| compound | space group | theory | result |
|---|---|---|---|
| AgCuIn2 | P-6m2 | PBEsol | unit-cell volume (Z = 1) 74.61 Å³; volume per atom 18.65 Å³ |
| PdSi3P4 | #215 | r2SCAN | unit-cell volume 146.4 Å³; number of formula units Z 1 |
| tsumgallite (GaO(OH)) | - | r2SCAN | unit-cell volume (16 atoms) 131.2 Å³ |
| Pb2HgO2Cl2 | C2/m | PBEsol | unit-cell volume 302.1 Å³; number of atoms in the cell 14 |